Simulation summary

When Cs2KAgF6 (Fm-3m) (element: Ag) is calculated with r2SCAN+U+V, the mean U by linear response in r2SCAN is 3.80 eV and the mean V to the ligands by linear response in r2SCAN is 1.80 eV.